With DFT-r2SCAN, we obtain for Au4 Cu1 In5 (space group P3m1, #156) a cell volume of 227.4 Å³, a number of atoms in the cell of 10 and a volume per atom of 22.74 Å³.
Calculations on In1 Se1 (space group I4/mcm, #140) with DFT-r2SCAN yield a unit cell volume of 453.1 Å³ and a number of atoms in the cell of 16.
With MACE-MPA-0 (machine-learned potential), we obtain for N1 Ti1 (space group Pm-3m, #221) a conventional cell volume (6 atoms) of 70.25 Å³.
With DFT-r2SCAN, we obtain for Cr1 O6 Sb1 Sr2 (space group C2/m, #12) a cell volume of 244.6 Å³ and a number of formula units Z of 2.
With DFT-PBEsol, we obtain for C1 Sc1 Se1 Y1 (space group R3m, #160) a volume of the unit cell (hexagonal axes) of 212.1 Å³ and a number of formula units Z of 3.
Calculations on B2CTe (space group R3m) with rev-vdW-DF2 yield a cell volume (hexagonal axes, 12 atoms) of 150.4 Å³.
With DFT-r2SCAN, we obtain for Y8Ge5S (space group I-4) a unit cell volume (28 atoms) of 676.8 Å³.
Calculations on La3 Na1 O6 Ru1 (space group R-3c, #167) with DFT-PBEsol yield a volume of the conventional unit cell (hexagonal axes, Z = 6) of 879.1 Å³.
Calculations on As2 Ba1 Ca1 Hg1 (space group Cmc2_1, #36) with DFT-PBEsol yield a conventional cell volume (Z = 4) of 550.8 Å³.
With DFT-PBEsol, we obtain for Hf1 N2 V1 W2 (space group Amm2, #38) a volume of the conventional unit cell (12 atoms) of 148.8 Å³ and a volume per atom of 12.40 Å³.
With DFT-r2SCAN, we obtain for Co1 O5 P1 Rh1 (space group C2/c, #15) a unit cell volume (Z = 4) of 355.2 Å³ and a volume per atom of 11.10 Å³.
With DFT (LDA), we obtain for Ge3 N4 (space group I-43d, #220) a volume of the conventional unit cell of 309.5 Å³ and a number of atoms in the cell of 28.